{"compound": "YGG (YGG)", "method": "vdW-DF3-opt2", "unit-cell volume [Å³]": 1874, "number of atoms in the cell": 160}
{"compound": "ordered PbS0.25Se0.5Te0.25", "space_group": "P4mm, no. 99", "method": "LDA", "unit-cell volume [Å³]": 223.8, "number of atoms in the cell": 8, "volume per atom [Å³]": 27.97}
{"compound": "Sn3Si4Ge2C3", "space_group": "Cm", "method": "PBEsol", "unit-cell volume (24 atoms) [Å³]": 440.6}
{"compound": "ordered Mg0.25Cd0.25Zn0.5O", "space_group": "R3m, no. 160", "method": "PBE", "unit-cell volume (hexagonal axes) [Å³]": 321.7, "number of atoms in the cell": 24}
{"compound": "Pb3HgSe2Te2", "space_group": "R-3m, no. 166", "method": "PBEsol", "unit-cell volume (hexagonal axes) [Å³]": 701.2, "number of atoms in the cell": 24}
{"compound": "La2NiBi", "space_group": "Pnma, no. 62", "method": "PBEsol", "unit-cell volume [Å³]": 442.7, "number of atoms in the cell": 16}
{"compound": "ScNbAl4", "space_group": "F-43m", "method": "optB88-vdW", "unit-cell volume (24 atoms) [Å³]": 404.3}
{"compound": "FeMg6Ge2", "space_group": "P-62m", "method": "PBEsol", "unit-cell volume (9 atoms) [Å³]": 165.1}
{"compound": "Cr3C2", "space_group": "Pnma", "method": "PBEsol", "unit-cell volume (20 atoms) [Å³]": 170.2}
{"compound": "Rb2NaZrOF5", "space_group": "I4mm, no. 107", "method": "r2SCAN", "unit-cell volume (20 atoms) [Å³]": 328.2, "volume per atom [Å³]": 16.41}
{"compound": "Ba2HgBi2", "space_group": "Cmc21", "method": "r2SCAN+rVV10", "unit-cell volume (Z = 4) [Å³]": 781.0}
{"compound": "Ta3Te2", "space_group": "I4/mmm", "method": "r2SCAN+rVV10", "unit-cell volume [Å³]": 223.4, "number of atoms in the cell": 10}
{"compound": "Hf2ZrC2", "space_group": "R-3m", "method": "PBEsol", "unit-cell volume (hexagonal axes) [Å³]": 222.2, "number of atoms in the cell": 15, "volume per atom [Å³]": 14.81}
{"compound": "GeSi4Se4S2", "space_group": "I-4m2, no. 119", "method": "r2SCAN", "unit-cell volume (Z = 2) [Å³]": 585.6}
{"compound": "InB3P4", "space_group": "P-43m", "method": "PBE", "unit-cell volume (8 atoms) [Å³]": 119.8}
{"compound": "Au2CdSiSeS2Te", "space_group": "Cm", "method": "CAM-B3LYP", "unit-cell volume [Å³]": 418.9, "number of atoms in the cell": 16, "volume per atom [Å³]": 26.18}
{"compound": "PrSCl", "space_group": "P4/nmm, no. 129", "method": "SevenNet-0 (machine-learned potential)", "unit-cell volume [Å³]": 139.2, "number of formula units Z": 2}
{"compound": "SrGa4", "space_group": "I4/mmm", "method": "r2SCAN", "unit-cell volume [Å³]": 209.3, "number of atoms in the cell": 10}
{"compound": "LuTiTaO6", "space_group": "P2_1/c, no. 14", "method": "r2SCAN", "unit-cell volume [Å³]": 413.3, "number of formula units Z": 4}
{"compound": "V4C2SnGe", "space_group": "P-6m2", "method": "HSE06", "unit-cell volume [Å³]": 98.36, "number of formula units Z": 1, "volume per atom [Å³]": 12.29}
{"compound": "InGaSe2", "space_group": "P4/mmm, no. 123", "method": "PET-OMat-S (machine-learned potential)", "unit-cell volume [Å³]": 95.61, "number of formula units Z": 1}
{"compound": "CdSc2SeTe3", "space_group": "P1, no. 1", "method": "r2SCAN+D3(BJ)-ATM+SOC", "unit-cell volume [Å³]": 242.1, "number of atoms in the cell": 7}
{"compound": "PaSbTe", "space_group": "I4/mmm, no. 139", "method": "r2SCAN+rVV10", "unit-cell volume (Z = 4) [Å³]": 340.3}
{"compound": "cerium gallate", "space_group": "R-3c, no. 167", "method": "SevenNet-l3i5 (machine-learned potential)", "unit-cell volume (hexagonal axes) [Å³]": 359.6, "number of atoms in the cell": 30}
{"compound": "phenacite-type lithium zinc vanadate", "method": "r2SCAN+U", "unit-cell volume (hexagonal axes) [Å³]": 1634, "number of atoms in the cell": 126, "volume per atom [Å³]": 12.97}
{"compound": "Cs2CuMoCl6", "space_group": "Fm-3m, no. 225", "method": "HSE06", "unit-cell volume [Å³]": 1061, "number of formula units Z": 4}
{"compound": "ZnPtSn", "space_group": "F-43m", "method": "MS-PBEl", "unit-cell volume (Z = 4) [Å³]": 233.3}
{"compound": "AsGa2AlN4", "space_group": "P-4m2, no. 115", "method": "PET-OMAD-S (machine-learned potential)", "unit-cell volume [Å³]": 96.50, "number of formula units Z": 1}
{"compound": "NaAl5Ti2O12", "space_group": "Pbam, no. 55", "method": "r2SCAN", "unit-cell volume [Å³]": 406.0, "number of atoms in the cell": 40, "volume per atom [Å³]": 10.15}
{"compound": "ScSiTe3", "space_group": "R-3", "method": "r2SCAN+rVV10", "unit-cell volume (hexagonal axes, 30 atoms) [Å³]": 916.2}
{"compound": "Sc4ZrN4", "space_group": "I4/m, no. 87", "method": "r2SCAN+rVV10", "unit-cell volume (18 atoms) [Å³]": 231.3}
{"compound": "ordered Ga0.5Al0.5N", "space_group": "P3m1, no. 156", "method": "PBE", "unit-cell volume (4 atoms) [Å³]": 45.09}